Calculated properties

Q: What does r2SCAN+rVV10 give for the P6₃/mmc Re(101̄0)/Fm3̄m CaS(100) interface?
A: The shortest interfacial contact distance is 2.45 Å and the interfacial dipole energy is 1.80 eV.